tetragonal MgTa₄Ir₅ (P4/mmm) by r2SCAN meta-GGA => D(E_F) 0.75 per eV per atom
monoclinic BiCuO₂ (P2₁/m), at 600 K by r2SCAN+rVV10 => κ_lat 2.6 W/(m·K), lattice contribution to thermal conductivity in the isotopically pure limit 2.6 W/(m·K), lattice thermal conductivity at a crystallite size of 100 nm 2.0 W/(m·K), lattice contribution to the thermal diffusivity 1.0 mm²/s, isochoric volumetric heat capacity 2.51 MJ/(m³ K), heat-capacity-weighted anharmonic linewidth (% of frequency) 7.5
tetragonal FeIr₄In₃ (P4/mmm) by PBEsol+DMFT => maximum long-time d-shell magnetic moment in the paramagnetic phase 2.901 Bohr magnetons, max. instantaneous d moment 3.040 Bohr magnetons
monoclinic magnesium chromate(VI) (MgCrO₄) (C2/m) by GW (G0W0 from r2SCAN) => computed energy gap 4.87 eV